Cs₂Nd₂PaS₆ (space group C2/m) / r2SCAN+rVV10 / magnitude of the Pa spin magnetic moment with spin-orbit coupling, excluding 4f moments 0.86 μB / total spin moment without the 4f contribution (with SOC) 0.95 μB per formula unit